DFT results

DFT (PBE) predicts that SnZnCu2S4 (I-4) has a unit cell volume (16 atoms) of 327.4 Å³. PET-OMAD-S+D3(BJ) (machine-learned potential) gives Cs2LiAlCl6 (Fm-3m) a unit cell volume of 939.3 Å³ and a number of formula units Z of 4. r2SCAN meta-GGA gives (TeOCl2)(Br2) (P1) a unit-cell volume of 189.2 Å³ and a number of atoms in the cell of 6. MACE-MPA-0 (machine-learned potential) gives Y3LuGa2B2 (Cm) a unit cell volume (Z = 2) of 321.5 Å³. r2SCAN meta-GGA gives In5Zn3Sr2 (Ibam) a cell volume (40 atoms) of 993.2 Å³. r2SCAN meta-GGA gives AuCu4In3 (P3m1) a conventional cell volume of 137.9 Å³ and a number of atoms in the cell of 8. r2SCAN+SOC gives PtPdCaGe2 (I-4m2) a unit-cell volume of 187.6 Å³ and a number of formula units Z of 2. r2SCAN meta-GGA gives ReHgLiO4 (F-43m) a cell volume of 605.1 Å³ and a number of formula units Z of 4. vdW-DF2 gives PtTi2Se6 (P-31m) a unit cell volume (Z = 1) of 226.8 Å³ and a volume per atom of 25.21 Å³. r2SCAN meta-GGA predicts that ordered Mg0.25Hg0.75Se (Pc) has a unit cell volume (16 atoms) of 460.1 Å³ and a volume per atom of 28.76 Å³. PET-OMat-S (machine-learned potential) gives ordered Hf0.5Zr0.5N (Pmma) a cell volume (8 atoms) of 95.49 Å³ and a volume per atom of 11.94 Å³. DFT (PBE) predicts that PbCdSe2 (P4/mmm) has a cell volume V (4 atoms) of 107.2 Å³. DFT (PBEsol) predicts that In3Au3Ti2 (Amm2) has a cell volume V (16 atoms) of 291.8 Å³. DFT (PBEsol) gives VNbTaN3 (Amm2) a volume of the conventional unit cell of 119.3 Å³ and a number of formula units Z of 2. MACE-MPA-0 (machine-learned potential) gives ordered RbTa0.5Nb0.5O3 (Fm-3m) a cell volume V of 546.2 Å³, a number of atoms in the cell of 40 and a volume per atom of 13.65 Å³. Stillinger-Weber (force field) predicts that ordered Cd0.2Zn0.8Se0.8Te0.2 (R3m) has a volume of the conventional unit cell (hexagonal axes) of 743.0 Å³, a number of atoms in the cell of 30 and a volume per atom of 24.77 Å³.